| Formula | Symmetry | Theory | Remark | B/G ratio | vl [km/s] | Shear wave velocity [km/s] | Mean sound velocity vm [km/s] | ΘD [K] | Glass limit of κ_lat [W/mK] |
|---|---|---|---|---|---|---|---|---|---|
| LiHoSn | P63mc | r²SCAN | metallic, and in good metals electrons carry most of the heat | 1.24 | 4.15 | 2.59 | 2.85 | 300 | 0.65 |
| Na5Fe3F14 | P21/c | r2SCAN+U | - | 1.67 | 4.86 | 2.81 | 3.11 | 398 | 1.1 |